Calculated properties

[WC] diamond cubic silicon in Fd-3m: conventional cell volume = 160.8 Å³, number of atoms in the cell = 8, volume per atom = 20.10 Å³
[optPBE-vdW] PbPdPt in C2/m: unit cell volume (12 atoms) = 230.5 Å³
[PW91] cubic lead zirconate: volume of the conventional unit cell = 72.59 Å³, number of formula units Z = 1, volume per atom = 14.52 Å³
[r²SCAN+U] Ni₇O₂₄P₆ in P-1: unit cell volume (37 atoms) = 393.7 Å³, volume per atom = 10.64 Å³
[MACE-MPA-0 (machine-learned potential)] Cs2ThCl5I in I4mm: unit cell volume = 757.2 Å³, number of formula units Z = 2
[DFT-PBEsol] B₂GaN₂P in I-4m2: unit cell volume = 114.5 Å³, number of atoms in the cell = 12, volume per atom = 9.540 Å³
[DFT-PBEsol] HfZrNb2O8 in I-4: cell volume = 257.5 Å³, number of atoms in the cell = 24, volume per atom = 10.73 Å³
[DFT-PBE] germanium monosulfide in Cmcm: cell volume = 170.3 Å³, number of atoms in the cell = 8